{"compound": "Zr3NiRh2Zn3", "space_group": "P-62m", "method": "r²SCAN", "volume of the unit cell (Z = 1) [Å³]": 146.9, "volume per atom [Å³]": 16.32}
{"compound": "HfFe2InSb", "space_group": "I4mm", "method": "PBE", "unit cell volume [Å³]": 189.5, "number of atoms in the cell": 10}
{"compound": "intermetallic CuNi2AuIn2", "space_group": "Cmmm, No. 65", "method": "PBEsol", "unit cell volume (12 atoms) [Å³]": 202.2, "volume per atom [Å³]": 16.85}
{"compound": "hafnium nickel aluminum antimonide (Hf2Ni2AlSb)", "space_group": "I-42d, No. 122", "method": "SevenNet-l3i5 (machine-learned potential)", "unit cell volume (24 atoms) [Å³]": 441.9}
{"compound": "tin silicide (SnSi3)", "space_group": "Imm2, No. 44", "method": "PBEsol", "unit-cell volume [Å³]": 370.5, "number of atoms in the cell": 16}
{"compound": "intermetallic TaPt5Zn", "space_group": "P4/mmm, No. 123", "method": "r²SCAN", "unit-cell volume [Å³]": 111.3, "number of formula units Z": 1, "volume per atom [Å³]": 15.90}
{"compound": "intermetallic Mn2CoZn", "space_group": "P4mm, No. 99", "method": "HSE06", "volume of the conventional unit cell [Å³]": 61.48, "number of atoms in the cell": 4}
{"compound": "magnesium zinc tin arsenide (MgZnSn2As4)", "space_group": "I-4, No. 82", "method": "HSE06", "cell volume [Å³]": 424.0, "number of formula units Z": 2}
{"compound": "erbium nickel iodide (Er2Ni2I)", "space_group": "R-3m, No. 166", "method": "r²SCAN", "cell volume V (hexagonal axes, 15 atoms) [Å³]": 341.1}
{"compound": "strontium copper germanide (SrCuGe)", "space_group": "I4_1md, No. 109", "method": "PBEsol", "unit cell volume (Z = 4) [Å³]": 266.8}
{"compound": "Ba8SiGeBr8", "space_group": "P-1", "method": "PET-OMAD-S (machine-learned potential)", "cell volume V [Å³]": 764.4, "number of formula units Z": 1, "volume per atom [Å³]": 42.47}
{"compound": "intermetallic Y2Zn2In", "space_group": "P4/mbm, No. 127", "method": "PBE", "unit cell volume [Å³]": 230.3, "number of formula units Z": 2}
{"compound": "zirconium platinum sulfide (ZrPtS4)", "space_group": "I4_1md, No. 109", "method": "GFN1-xTB (tight binding)", "unit cell volume (Z = 4) [Å³]": 493.3, "volume per atom [Å³]": 20.56}
{"compound": "La2Fe4Ge3Si", "space_group": "Amm2, No. 38", "method": "r²SCAN", "unit-cell volume [Å³]": 362.2, "number of formula units Z": 2}
{"compound": "vanadium rhodium boride (V2RhB2)", "space_group": "Cmmm, No. 65", "method": "r²SCAN", "unit-cell volume (Z = 2) [Å³]": 100.0, "volume per atom [Å³]": 10.00}
{"compound": "sodium strontium indium bromide (NaSr2InBr6)", "space_group": "R3, No. 146", "method": "r2SCAN+rVV10", "cell volume (hexagonal axes) [Å³]": 1069, "number of formula units Z": 3}
{"compound": "InBP2", "space_group": "R3m, No. 160", "method": "MACE-MPA-0 (machine-learned potential)", "cell volume V (hexagonal axes, Z = 3) [Å³]": 219.2}
{"compound": "sodium barium oxide (Na5Ba2O)", "space_group": "I-4m2, No. 119", "method": "r2SCAN+rVV10", "cell volume V [Å³]": 618.7, "number of atoms in the cell": 16}
{"compound": "yttrium gallium copper oxide (YGaCu2O4)", "space_group": "Imm2, No. 44", "method": "SevenNet-l3i5 (machine-learned potential)", "unit-cell volume (Z = 4) [Å³]": 430.8}
{"compound": "intermetallic Sc2Sn", "space_group": "Pnma, No. 62", "method": "r²SCAN", "unit cell volume [Å³]": 290.3, "number of formula units Z": 4}
{"compound": "rock-salt titanium monocarbide", "method": "PET-MAD-S 1.6 (machine-learned potential)", "cell volume V (Z = 4) [Å³]": 82.01, "volume per atom [Å³]": 10.25}
{"compound": "NbSiC2", "space_group": "P3m1", "method": "MACE-MPA-0 (machine-learned potential)", "cell volume (8 atoms) [Å³]": 98.50, "volume per atom [Å³]": 12.31}
{"compound": "SrScPt2Ga2", "space_group": "P-3m1", "method": "optB88-vdW", "unit cell volume [Å³]": 124.7, "number of atoms in the cell": 6, "volume per atom [Å³]": 20.79}
{"compound": "C16H11ISe", "space_group": "P1, No. 1", "method": "r2SCAN+D3(BJ)", "volume of the unit cell [Å³]": 336.1, "number of formula units Z": 1}